DFT results

Calculations on K2TlBiF6 (space group R3) with DFT (r2SCAN) yield a NN Bi–F separation of 2.19 Å, a NN K–F separation of 2.62 Å and a NN Tl–F separation of 2.71 Å. Calculations on MgAt2O6 (space group P21) with DFT (r2SCAN) yield a NN At–O separation of 1.95 Å and a NN Mg–O separation of 2.04 Å. Calculations on CrO8RbSe2 (space group P-3, no. 147) with DFT (r2SCAN) yield a NN Se–O separation of 1.62 Å, a NN Cr–O separation of 1.97 Å and a NN Rb–O separation of 3.02 Å. With r2SCAN+rVV10, we obtain for ClCrS (space group R3m, no. 160) a NN Cr–S separation of 2.33 Å and a NN Cr–Cl separation of 2.47 Å.